Computed values

r²SCAN with HSE06 band edges run on BaMgAsF (space group P4/nmm), Mg vacancy (remark: further charges may be stable) finished: ZPL energy for electron capture by the -1 charge state = 1.45 eV